Calculated properties

At the r2SCAN level, WC-type tantalum nitride shows a net moment per formula unit of 0.00 μB.